| Compound | Space group | Case | Theory | Result |
|---|---|---|---|---|
| NiV<sub>4</sub>S<sub>8</sub> (nickel vanadium sulfide) | P-1, no. 2 | double counting: fixed, kelvin: 600 | PBEsol+DMFT at 600 K with a fixed double counting | magnetic-ion share of the DMFT DOS at the gap edge where that share is smaller (0 if gapless or if a wide band sets the gap) 0.0 % |
| rhombohedral CoZrF<sub>6</sub> | - | double counting: following, kelvin: 1200 | PBEsol+DMFT at 1200 K | magnetic-ion share of the DMFT DOS at the gap edge where that share is smaller (0 if gapless or if a wide band sets the gap) 1 % |
| LaNi<sub>4</sub>Si (lanthanum nickel silicide) | Cmmm, no. 65 | double counting: fixed, kelvin: 600 | PBEsol+DMFT at 600 K with a fixed double counting | magnetic-ion share of the DMFT DOS at the gap edge where that share is smaller (0 if gapless or if a wide band sets the gap) 0.0 % |
| ZrCr<sub>4</sub>As<sub>2</sub> (zirconium chromium arsenide) | P4<sub>2</sub>/mnm, no. 136 | double counting: fixed, kelvin: 600 | PBEsol+DMFT at 600 K with a fixed double counting | magnetic-ion share of the DMFT DOS at the gap edge where that share is smaller (0 if gapless or if a wide band sets the gap) 0.0 % |
| rock salt NiO | - | u: 7.0, double counting: fixed, kelvin: 1200 | PBEsol+DMFT at 1200 K with U = 7 eV, no U on the anions and a fixed double counting | magnetic-ion share of the DMFT DOS at the gap edge where that share is smaller (0 if gapless or if a wide band sets the gap) 46 % |
| Mn<sub>2</sub>P<sub>3</sub> (manganese phosphide) | Pcca, no. 54 | double counting: fixed, kelvin: 600 | PBEsol+DMFT at 600 K with a fixed double counting | magnetic-ion share of the DMFT DOS at the gap edge where that share is smaller (0 if gapless or if a wide band sets the gap) 0.0 % |
| FeAl | P4/mmm | double counting: fixed, kelvin: 600 | PBEsol+DMFT at 600 K with a fixed double counting | magnetic-ion share of the DMFT DOS at the gap edge where that share is smaller (0 if gapless or if a wide band sets the gap) 0.0 % |
| Ca-Ni-Cu compound Ca<sub>3</sub>Ni<sub>7</sub>Cu<sub>2</sub> | R-3m, no. 166 | double counting: fixed, kelvin: 600 | PBEsol+DMFT at 600 K with a fixed double counting | magnetic-ion share of the DMFT DOS at the gap edge where that share is smaller (0 if gapless or if a wide band sets the gap) 0.0 % |
| Mn<sub>2</sub>FeZnC (manganese iron zinc carbide) | P4/mmm, no. 123 | double counting: fixed, kelvin: 600 | PBEsol+DMFT at 600 K with a fixed double counting | magnetic-ion share of the DMFT DOS at the gap edge where that share is smaller (0 if gapless or if a wide band sets the gap) 0.0 % |
| NaFeO<sub>2</sub> (sodium iron oxide) | P4<sub>1</sub>2<sub>1</sub>2, no. 92 | double counting: following, kelvin: 600 | PBEsol+DMFT at 600 K | magnetic-ion share of the DMFT DOS at the gap edge where that share is smaller (0 if gapless or if a wide band sets the gap) 43 % |
| VRuAs (vanadium ruthenium arsenide) | Pnma, no. 62 | double counting: fixed, kelvin: 600 | PBEsol+DMFT at 600 K with a fixed double counting | magnetic-ion share of the DMFT DOS at the gap edge where that share is smaller (0 if gapless or if a wide band sets the gap) 0.0 % |
| CoTiO3 | R-3 | double counting: following, kelvin: 600 | PBEsol+DMFT at 600 K | magnetic-ion share of the DMFT DOS at the gap edge where that share is smaller (0 if gapless or if a wide band sets the gap) 8 %; mean long-time local moment on cobalt in dynamical mean-field theory 2.9 μB |
| T′-type La<sub>3</sub>Ni<sub>2</sub>O<sub>6</sub> | - | double counting: fixed, kelvin: 600 | PBEsol+DMFT at 600 K with a fixed double counting | magnetic-ion share of the DMFT DOS at the gap edge where that share is smaller (0 if gapless or if a wide band sets the gap) 0.0 % |
| RbCaFe<sub>4</sub>As<sub>4</sub> (rubidium calcium iron arsenide) | P4/mmm, no. 123 | double counting: fixed, kelvin: 600 | PBEsol+DMFT at 600 K with a fixed double counting | magnetic-ion share of the DMFT DOS at the gap edge where that share is smaller (0 if gapless or if a wide band sets the gap) 0.0 % |
| RbCu<sub>3</sub>PdO<sub>6</sub> (rubidium copper palladium oxide) | P-3m1, no. 164 | double counting: following, kelvin: 600 | PBEsol+DMFT at 600 K | magnetic-ion share of the DMFT DOS at the gap edge where that share is smaller (0 if gapless or if a wide band sets the gap) 0.0 % |
| cubic LaNiO<sub>3</sub> | - | j: 0.47, double counting: following, kelvin: 600 | PBEsol+DMFT at 600 K with J = 0.47 eV | magnetic-ion share of the DMFT DOS at the gap edge where that share is smaller (0 if gapless or if a wide band sets the gap) 0.0 % |
| BaCoN (barium cobalt nitride) | Cmcm, no. 63 | double counting: following, kelvin: 600 | PBEsol+DMFT at 600 K | magnetic-ion share of the DMFT DOS at the gap edge where that share is smaller (0 if gapless or if a wide band sets the gap) 0.0 % |
| Co-Ni-Rh compound Co<sub>3</sub>Ni<sub>2</sub>Rh | P-62m, no. 189 | double counting: fixed, kelvin: 600 | PBEsol+DMFT at 600 K with a fixed double counting | magnetic-ion share of the DMFT DOS at the gap edge where that share is smaller (0 if gapless or if a wide band sets the gap) 0.0 % |
| Th-Co-Cu compound ThCo<sub>3</sub>Cu<sub>2</sub> | P6/mmm, no. 191 | double counting: fixed, kelvin: 600 | PBEsol+DMFT at 600 K with a fixed double counting | magnetic-ion share of the DMFT DOS at the gap edge where that share is smaller (0 if gapless or if a wide band sets the gap) 0.0 % |
| Fe<sub>4</sub>Co<sub>5</sub>Ge<sub>3</sub> (iron cobalt germanide) | Imm2, no. 44 | double counting: fixed, kelvin: 600 | PBEsol+DMFT at 600 K with a fixed double counting | magnetic-ion share of the DMFT DOS at the gap edge where that share is smaller (0 if gapless or if a wide band sets the gap) 0.0 % |
| Ni4H | Pm-3m | double counting: fixed, kelvin: 600 | PBEsol+DMFT at 600 K with a fixed double counting | magnetic-ion share of the DMFT DOS at the gap edge where that share is smaller (0 if gapless or if a wide band sets the gap) 0.0 % |
| NaMnF<sub>4</sub> (sodium manganese fluoride) | C2/c, no. 15 | double counting: following, kelvin: 600 | PBEsol+DMFT at 600 K | magnetic-ion share of the DMFT DOS at the gap edge where that share is smaller (0 if gapless or if a wide band sets the gap) 82 % |
| NiAs-type TiSe | P6<sub>3</sub>/mmc, no. 194 | double counting: fixed, kelvin: 600 | PBEsol+DMFT at 600 K with a fixed double counting | magnetic-ion share of the DMFT DOS at the gap edge where that share is smaller (0 if gapless or if a wide band sets the gap) 0.0 % |
| SrCoH<sub>3</sub> (strontium cobalt hydride) | Pm-3m, no. 221 | double counting: fixed, kelvin: 600 | PBEsol+DMFT at 600 K with a fixed double counting | magnetic-ion share of the DMFT DOS at the gap edge where that share is smaller (0 if gapless or if a wide band sets the gap) 70 % |